{"compound": "matlockite-type lead fluoroiodide", "method": "r2SCAN+rVV10", "unit cell volume [Å³]": 157.8, "number of atoms in the cell": 6, "volume per atom [Å³]": 26.30}
{"compound": "RbScF3", "space_group": "#166", "method": "r2SCAN meta-GGA", "unit cell volume (hexagonal axes) [Å³]": 241.8, "number of formula units Z": 3}
{"compound": "LiBaGaF6", "space_group": "#149", "method": "r2SCAN meta-GGA", "unit cell volume [Å³]": 130.5, "number of formula units Z": 1}
{"compound": "ordered Ba0.5Ca0.5AuSb", "space_group": "#164", "method": "HSE06 hybrid DFT", "unit cell volume (6 atoms) [Å³]": 169.0}